Simulation summary

PET-OMAD-S+D3(BJ) (machine-learned potential) predicts that orthorhombic Al4GaN5 (No. 71) has a cell volume (20 atoms) of 166.9 Å³.
r2SCAN+SOC gives tetragonal CIn2Ru2Y (No. 123) a cell volume of 105.6 Å³ and a number of formula units Z of 1.
r²SCAN predicts that monoclinic AgGe4Lu7O20 (No. 15) has a volume of the conventional unit cell of 3415 Å³ and a number of atoms in the cell of 256.
GGA-PBEsol gives orthorhombic O4PV (No. 65) (remark: not the ground state) a conventional cell volume of 103.0 Å³ and a number of formula units Z of 2.